First-principles data

According to HSE, a vacancy on the B sublattice paired with an O substitutional on N (V_B–O_N) in c-BN has a pair binding energy (energy released on pairing) for EF at the VBM of 1.03 eV, a pair binding energy (energy released on pairing) for EF at midgap of 3.54 eV and a pair binding energy (energy released on pairing) for neutral pair from neutral constituents of 6.08 eV. At the r²SCAN level, Mn₃NbHf₂ [Amm2, orthorhombic] shows a crystallographic density Dx of 10.09 g/cm^3, an energy relative to competing phases of 45 meV per atom, a cohesive energy of 4.92 eV per atom and a density of states at the Fermi energy of 0.87 per eV per atom.